First-principles data

| Formula | Space group | Theory | Result |
|---|---|---|---|
| K3Ba2Bi3 | I4cm | r2SCAN+rVV10 | unit cell volume (Z = 4) 1384 Å³ |
| BiCuO4 | Cmmm | DFT (r2SCAN) | unit cell volume 139.9 Å³; number of atoms in the cell 12 |
| HfO₄S₄TiZr₂ | C2 | hybrid DFT (HSE06) | unit cell volume 434.3 Å³; number of atoms in the cell 24; volume per atom 18.10 Å³ |
| In₂O₆SnSr | R3 | DFT-PBEsol | unit cell volume (hexagonal axes, 30 atoms) 406.8 Å³ |